First-principles data

With r²SCAN+rVV10, we obtain for orthorhombic ScSeI (space group Pmmn, no. 59) a unit cell volume of 184.8 Å³ and a number of formula units Z of 2.